Calculated properties

LaMn2Au4 in I4/mmm; r2SCAN; total magnetic moment: 0.00 μB per formula unit
Mn4Rh6CuAuIn4 in P21; r2SCAN; total magnetic moment: 18.12 μB per formula unit
RuHfSr$_{2}$O$_{6}$ in I4/m, No. 87; RPBE; total magnetic moment: 2.0 μB per formula unit
AgCoHf$_{4}$ in P4/mmm, No. 123; LDA; total magnetic moment: 0.00 μB per formula unit
CuK$_{2}$As in Cmcm, No. 63; r2SCAN+rVV10; total magnetic moment: 0.00 μB per formula unit
SnMnF$_{6}$ in R$\bar{3}$, No. 148; r2SCAN (remark: not the ground state); total magnetic moment: 5.00 μB per formula unit
Al2W3N6 in Cmcm; r2SCAN; total magnetic moment: 0.00 μB per formula unit
ZrSmBa$_{2}$O$_{6}$ in C2/m, No. 12; PBEsol (remark: another spin order may be lower); total magnetic moment: 4.0 μB per formula unit
CaAu2Ge2 in I4/mmm; r2SCAN; total magnetic moment: 0.00 μB per formula unit
cubic perovskite rubidium manganese trichloride; r2SCAN+U; total magnetic moment: 0.00 μB per formula unit
UBaK$_{2}$I$_{8}$ in P2/m, No. 10; r2SCAN+U; total magnetic moment: 2.00 μB per formula unit
HgOsY$_{2}$ in Fm$\bar{3}$m, No. 225; r2SCAN+rVV10; total magnetic moment: 0.00 μB per formula unit
ThCu$_{2}$RaS$_{4}$ in Cm, No. 8; r2SCAN; total magnetic moment: 0.00 μB per formula unit
NiCoMo$_{2}$Si$_{2}$ in R$\bar{3}$m, No. 166; WC (remark: another spin order may be lower); total magnetic moment: 1.78 μB per formula unit
Sr$_{3}$Ra in Pm$\bar{3}$m, No. 221; PBEsol; total magnetic moment: 0.00 μB per formula unit
Sr$_{5}$Si$_{3}$ in I4/mcm, No. 140; r2SCAN; total magnetic moment: 0.00 μB per formula unit
UAgF$_{6}$ in P4$_{2}$/m, No. 84; r2SCAN+U; total magnetic moment: 0.00 μB per formula unit
LiMn in Pm$\bar{3}$m, No. 221; PBEsol (remark: not the ground state); total magnetic moment: 3.63 μB per formula unit
Sn$_{2}$Ni$_{3}$Li in P6/mmm, No. 191; r2SCAN; total magnetic moment: 0.00 μB per formula unit
LLF (LiLuF$_{4}$) in P2$_{1}$/c, No. 14; r2SCAN; total magnetic moment: 0.00 μB per formula unit
CdMn$_{3}$O$_{6}$ in Cmmm, No. 65; r2SCAN (remark: another spin order may be lower); total magnetic moment: 10.15 μB per formula unit
Sn$_{3}$La$_{6}$O$_{2}$ in I4/mmm, No. 139; r2SCAN+rVV10; total magnetic moment: 0.00 μB per formula unit
magnesium iron nickel fluoride Mg2FeNiF8 in No. 71; PBEsol (remark: another spin order may be lower); total magnetic moment: 6.0 μB per formula unit
Pd$_{2}$Co$_{3}$O$_{9}$ in P$\bar{1}$, No. 2; r2SCAN; total magnetic moment: 0.00 μB per formula unit
Fe$_{3}$ZrGe$_{2}$ in P6$_{3}$/mmc, No. 194; r2SCAN; total magnetic moment: 0.00 μB per formula unit
MnBaSb$_{2}$ in I4/mmm, No. 139; RPBE; total magnetic moment: 0.00 μB per formula unit
FeNi3Ir2 in P-1; r2SCAN; total magnetic moment: 0.00 μB per formula unit
La2ScAs in I4/mmm; r2SCAN; total magnetic moment: 1.6 μB per formula unit
Al$_{2}$CuPN$_{4}$ in I$\bar{4}$2m, No. 121; r2SCAN; total magnetic moment: 0.00 μB per formula unit
AlCuSeS in Pnma, No. 62; PBE; total magnetic moment: 0.00 μB per formula unit
RuMg$_{3}$O$_{5}$ in P2$_{1}$/m, No. 11; r2SCAN; total magnetic moment: 0.00 μB per formula unit
Ba$_{2}$TlF$_{7}$ in P2$_{1}$2$_{1}$2$_{1}$, No. 19; r2SCAN; total magnetic moment: 0.00 μB per formula unit